First-principles data

DFT-PBEsol run on W₅Ti₂ (space group C2/m, No. 12) finished: volume of the conventional unit cell (14 atoms) = 218.1 Å³, volume per atom = 15.58 Å³